We ran the RPA on a reaction (on r2SCAN's orbitals) on MgZr2H6 [R-3m] and found that its energy required to liberate one H2 molecule at the RPA level is 0.87 eV per molecule.